zinc blende SiGe, Ga atom occupying a Si lattice site (GaSi), ordered alloy phase
functional: hybrid DFT (HSE06)
remark: shallow levels aren't counted
sole stable charge state q: -1 e